compound	space group	functional	result
Si4C3Ge	P-43m, no. 215	WC	cell volume 101.6 Å³; number of formula units Z 1
cesium cerium cobalt fluoride CsCeCo2F8	R-3, no. 148	r2SCAN+U	volume of the conventional unit cell (hexagonal axes, Z = 3) 623.9 Å³
intermetallic Mn2Fe3Al4	C2/m, no. 12	r2SCAN meta-GGA	volume of the conventional unit cell 231.7 Å³; number of formula units Z 2
Sr4Se2BrCl3	Cm, no. 8	r2SCAN meta-GGA	unit-cell volume 630.6 Å³; number of formula units Z 2
Al2CS	R3m	DFT (PBE)	cell volume (hexagonal axes) 189.0 Å³; number of formula units Z 3
KAgZn2F6	P4/mmm	PET-MAD-S 1.6 (machine-learned potential)	volume of the conventional unit cell (10 atoms) 129.2 Å³; volume per atom 12.92 Å³
rubidium molybdenum sulfide Rb2MoS4	Pnma, no. 62	r2SCAN meta-GGA	unit cell volume 863.0 Å³; number of formula units Z 4; volume per atom 30.82 Å³
yttrium gallium aluminum nitride YGaAlN3	Cc, no. 9	DFT (PBE)	unit cell volume (Z = 4) 314.3 Å³
ordered AlP0.5As0.5	Pmn21, no. 31	PBE+D3(BJ)	volume of the unit cell 172.1 Å³; number of atoms in the cell 8
Pb2Pa2O7	Fd-3m	r2SCAN meta-GGA	unit cell volume 1496 Å³; number of formula units Z 8
wurtzite-derived Zn3MoN4	-	r2SCAN+rVV10	cell volume (Z = 2) 191.8 Å³; volume per atom 11.99 Å³
Ag2CoSiTe4	I-42m, no. 121	r2SCAN meta-GGA	unit-cell volume 467.8 Å³; number of atoms in the cell 16